Simulation summary

WVSe2Te2 (P3m1) by r²SCAN+rVV10 -> formation enthalpy -0.5 eV/atom